Calculated properties

Sr$_{6}$In$_{2}$N (#225)
functional: DFT (r2SCAN)
unscreened Drude ħω_p: 2.75 eV
lowest-energy plasmon: 7.88 eV
LSPR quality factor −ε′/ε″ (λ = 633 nm): 0.07
opaque-surface solar absorptance α$_{sol}$: 58 %
T$_{lum}$ (film thickness 10 nm): 41 %
interband ε$_{2}$ averaged over 800–2500 nm: 6.3

CaLaPt$_{2}$P$_{2}$ (#164)
functional: DFT (r2SCAN)
unscreened Drude ħω_p: 3.94 eV
smallest principal Drude plasma energy ħω_p: 0.81 eV
lowest-energy plasmon: 14.58 eV
LSPR quality factor −ε′/ε″ (λ = 633 nm): 0.00
opaque-surface solar absorptance α$_{sol}$: 51 %
T$_{lum}$ (film thickness 10 nm): 49 %

La$_{3}$Ge$_{3}$Si$_{2}$ (#63)
functional: DFT (r2SCAN)
unscreened Drude ħω_p: 2.94 eV
smallest principal Drude plasma energy ħω_p: 2.03 eV
lowest-energy plasmon: 13.74 eV
LSPR quality factor −ε′/ε″ (λ = 633 nm): 0.21
opaque-surface solar absorptance α$_{sol}$: 42 %
T$_{lum}$ (film thickness 10 nm): 29 %

ZrRuSi (#62)
functional: DFT (r2SCAN)
unscreened Drude ħω_p: 2.32 eV
smallest principal Drude plasma energy ħω_p: 2.15 eV
lowest-energy plasmon: 20.19 eV
opaque-surface solar absorptance α$_{sol}$: 48 %
T$_{lum}$ (film thickness 10 nm): 21 %
hyperbolic window width: 0.00 eV

Ba$_{2}$Rh$_{2}$Sn$_{3}$ (#12)
functional: DFT (r2SCAN)
unscreened Drude ħω_p: 3.34 eV
smallest principal Drude plasma energy ħω_p: 2.85 eV
lowest-energy plasmon: 11.38 eV
opaque-surface solar absorptance α$_{sol}$: 50 %
T$_{lum}$ (film thickness 10 nm): 32 %
hyperbolic window width: 0.00 eV

Nb12CuAl3 (Pmmm)
functional: DFT (r2SCAN)
unscreened Drude ħω_p: 3.12 eV
smallest principal Drude plasma energy ħω_p: 2.97 eV
lowest-energy plasmon: 19.11 eV
LSPR quality factor −ε′/ε″ (λ = 633 nm): 0.22
opaque-surface solar absorptance α$_{sol}$: 35 %
T$_{lum}$ (film thickness 10 nm): 18 %

Zr4Cu2S (C2/m)
functional: DFT (r2SCAN)
unscreened Drude ħω_p: 2.90 eV
smallest principal Drude plasma energy ħω_p: 2.37 eV
lowest-energy plasmon: 16.27 eV
LSPR quality factor −ε′/ε″ (λ = 633 nm): 0.14
opaque-surface solar absorptance α$_{sol}$: 45 %
T$_{lum}$ (film thickness 10 nm): 30 %

Pd$_{5}$SnAs (#123)
functional: DFT (r2SCAN)
unscreened Drude ħω_p: 4.51 eV
smallest principal Drude plasma energy ħω_p: 4.42 eV
LSPR quality factor −ε′/ε″ (λ = 633 nm): 0.33
opaque-surface solar absorptance α$_{sol}$: 39 %
T$_{lum}$ (film thickness 10 nm): 22 %
hyperbolic window width: 0.00 eV